DFT (r2SCAN) predicts that CoGaLiTa(110) surface [#216] (10.3 Å thick) has a surface energy of 2.21 J/m².